First-principles data

crystal & space group & method & result \\
\hline
MnN & I$\bar{4}$m2 & PBE & unit cell volume 39.80 Å³; number of formula units Z 2 \\
HfTiMoPt & P4mm & r²SCAN & cell volume V (4 atoms) 67.39 Å³ \\